Calculated properties

Q: What does r²SCAN+rVV10 give for Sc$_{2}$PBr$_{2}$ in P$\bar{3}$m1, No. 164?
A: The Sc 3d contribution to N(E$_{F}$) in states per eV per Sc atom is 0.62, the P 3p contribution to N(E$_{F}$) in states per eV per P atom is 0.042 and the Br 4p contribution to N(E$_{F}$) in states per eV per Br atom is 0.041.

Task: estimate the r²SCAN result for Zr$_{2}$CoRh in P2$_{1}$/m, No. 11.
Answer: Zr 4d contribution to N(E$_{F}$) in states per eV per Zr atom 0.52, Co 3d contribution to N(E$_{F}$) in states per eV per Co atom 0.41 and Rh 4d contribution to N(E$_{F}$) in states per eV per Rh atom 0.17